Calculated properties

When SnHfSi4O12 (C2/c, No. 15) is calculated with DFT (r2SCAN), the volume of the unit cell (Z = 4) is 922.3 Å³.
We ran DFT (r2SCAN) on Sn2ReTiS8 (C2/m, No. 12) and found that its volume of the unit cell (24 atoms) is 532.7 Å³.
We ran DFT (PBEsol) on GaNiY2 (P4/mmm, No. 123) and found that its volume of the unit cell is 81.02 Å³ and its number of formula units Z is 1.
We ran DFT (LDA) on BiCdCsBr6 (P312, No. 149) and found that its volume of the unit cell (9 atoms) is 338.3 Å³ and its volume per atom is 37.59 Å³.
When simple cubic BiBaO3 is calculated with DFT (r2SCAN), the volume of the unit cell (Z = 1) is 83.72 Å³ and the volume per atom is 16.74 Å³.
We ran PET-OMat-S (machine-learned potential) on rutile (TiO2) and found that its volume of the unit cell (Z = 2) is 64.21 Å³.
When GaPtMg2O6 (R3, No. 146) is calculated with r²SCAN-L, the volume of the unit cell (hexagonal axes) is 309.2 Å³, the number of atoms in the cell is 30 and the volume per atom is 10.31 Å³.
When TiW2MoCo8 (P3m1) is calculated with DFT (PBEsol), the volume of the unit cell is 139.2 Å³, the number of formula units Z is 1 and the volume per atom is 11.60 Å³.
We ran SevenNet-0 (machine-learned potential) on Sn3Si2GeO12 (P2) and found that its volume of the unit cell (Z = 1) is 301.3 Å³.
We ran r²SCAN+rVV10 on K2ZnSe2 (Ibam) and found that its volume of the unit cell (20 atoms) is 574.2 Å³.
When Cd2SSe (R3m) is calculated with MACE-MPA-0 (machine-learned potential), the volume of the unit cell (hexagonal axes) is 338.5 Å³ and the number of formula units Z is 3.
When rock-salt PbTe (Fm-3m, No. 225) is calculated with r²SCAN+rVV10, the volume of the unit cell is 273.3 Å³ and the number of atoms in the cell is 8.
When Ga2Rh3Fe (P4/mmm, No. 123) is calculated with hybrid DFT (HSE06), the volume of the unit cell is 80.96 Å³ and the number of formula units Z is 1.
When Zn5Sr (P6/mmm, No. 191) is calculated with hybrid DFT (HSE06), the volume of the unit cell is 114.4 Å³ and the number of formula units Z is 1.
We ran PET-OMAD-S (machine-learned potential) on GeBiInSe4 (I-4m2, No. 119) and found that its volume of the unit cell is 352.2 Å³ and its number of atoms in the cell is 14.
When AgPtCaGe2 (I-4m2, No. 119) is calculated with PBEsol+U, the volume of the unit cell is 192.6 Å³ and the number of formula units Z is 2.
We ran MACE-MPA-0 (machine-learned potential) on Co2MgAsP (I4mm, No. 107) and found that its volume of the unit cell (Z = 2) is 139.2 Å³ and its volume per atom is 13.92 Å³.
When SnZnCu2S4 (Pm, No. 6) is calculated with DFT (r2SCAN), the volume of the unit cell (8 atoms) is 159.2 Å³ and the volume per atom is 19.90 Å³.
We ran PET-OMat-S (machine-learned potential) on Mn2RuBi3O9 (C2/m, No. 12) and found that its volume of the unit cell is 391.8 Å³ and its number of formula units Z is 2.
We ran BEEF-vdW on Ag5Cu3 (R-3m) and found that its volume of the unit cell (hexagonal axes) is 393.9 Å³, its number of atoms in the cell is 24 and its volume per atom is 16.41 Å³.
When ZnCdO2 (R3m, No. 160) is calculated with DFT (PBEsol), the volume of the unit cell (hexagonal axes) is 167.0 Å³ and the number of atoms in the cell is 12.
We ran DFT (PBE) on NiCuIn (P63/mmc) and found that its volume of the unit cell (Z = 2) is 88.45 Å³.
We ran DFT (PBEsol) on Y4O3S3 (Pm) and found that its volume of the unit cell is 183.7 Å³ and its number of atoms in the cell is 10.
When VCo3Li2O8 (R-3m, No. 166) is calculated with DFT (PBE), the volume of the unit cell (hexagonal axes) is 393.9 Å³, the number of formula units Z is 3 and the volume per atom is 9.380 Å³.
When Al2Ga5InN8 (Cm, No. 8) is calculated with GFN1-xTB (tight binding), the volume of the unit cell is 425.1 Å³, the number of formula units Z is 2 and the volume per atom is 13.28 Å³.
When MnP-type PtGe is calculated with MACE-MPA-0 (machine-learned potential), the volume of the unit cell (8 atoms) is 134.2 Å³ and the volume per atom is 16.78 Å³.
We ran r²SCAN+rVV10 on KCsBr2F2 (I4mm, No. 107) and found that its volume of the unit cell is 321.7 Å³, its number of atoms in the cell is 12 and its volume per atom is 26.81 Å³.
When Ti3C2Ge (P6_3/mmc, No. 194) is calculated with DFT (PBEsol), the volume of the unit cell is 144.0 Å³ and the number of formula units Z is 2.
When Zn3AgSbO6 (R-3c, No. 167) is calculated with DFT (PBE), the volume of the unit cell (hexagonal axes) is 876.7 Å³ and the number of atoms in the cell is 66.
We ran rev-vdW-DF2 on In4Cu2SbPSe4 (C222, No. 21) and found that its volume of the unit cell is 643.3 Å³ and its number of atoms in the cell is 24.
When HfSnSe4 (C2/m) is calculated with PBE+D3(BJ), the volume of the unit cell is 301.5 Å³, the number of atoms in the cell is 12 and the volume per atom is 25.13 Å³.
When Al2InP2As (Imm2, No. 44) is calculated with DFT (PBEsol), the volume of the unit cell (Z = 2) is 272.8 Å³.